First-principles data

formula, symmetry, system, method, valence band maximum below the vacuum level [eV]
(21-30) GdBrF surface, P6₃mc, -, r²SCAN+rVV10, 3.45
VTe₂H, R3m, "two-dimensional (2D) nanosheet, 2-layer", r²SCAN+D3(BJ), 5.08
(110) TiBa₃S₅ surface, I4/mcm, "Ba₂S₂-terminated, with Ba beneath, from the bulk band edges", r²SCAN+rVV10, 4.73
(101) stibnite Sb₂S₃ surface, Pnma, "S-terminated, with S beneath, from the bulk band edges", HSE06, 6.29
SrAg2GeF8, P2/m, "(001) surface, ending in F over 2 Ag, from the bulk band edges", r²SCAN, 5.24
(001) Te₂O₅ surface, P2₁, "O-terminated, with Te beneath, from the bulk band edges", HSE06, 8.25
AuInO2, R-3m, "(11-20) surface, ending in AuInO2 over AuInO2, from the bulk band edges", r²SCAN, 4.69
(001) β′-As₂Te₃ surface, -, "terminated by 8 Te, with As beneath, from the bulk band edges", r²SCAN+rVV10, 4.79